Calculated properties

| formula | symmetry | functional | remark | result |
|---|---|---|---|---|
| Ni3FeAl4 | P4/mmm | r²SCAN | - | unit cell volume (8 atoms) 93.31 Å³ |
| 2H-SiC | P6₃mc, hexagonal | PET-MAD-S 1.6 (machine-learned potential) | - | unit-cell volume 41.49 Å³; number of formula units Z 2 |
| tetragonal SrLa₃Mg₄ | I4/mmm, tetragonal | GGA-PBEsol | - | cell volume 991.4 Å³; number of atoms in the cell 32 |
| tetragonal ordered In₀.₆Ga₀.₄Te | I4/mmm, tetragonal | PET-OMat-S (machine-learned potential) | - | unit-cell volume 586.3 Å³; number of atoms in the cell 20 |
| CoIr5Cu2Al6 | Pm | r²SCAN | doubtful | unit cell volume 193.8 Å³; number of formula units Z 1; volume per atom 13.84 Å³ |
| cubic ordered MgS₀.₂₅Se₀.₇₅ | Pm-3m, cubic | r²SCAN | - | cell volume (8 atoms) 157.5 Å³ |
| monoclinic Ti₆IrCu | C2/m, monoclinic | r²SCAN | - | conventional cell volume 252.5 Å³; number of atoms in the cell 16 |
| rhombohedral GaZnInO₄ | R3m, rhombohedral | SevenNet-0 (machine-learned potential) | - | conventional cell volume (hexagonal axes) 255.3 Å³; number of atoms in the cell 21 |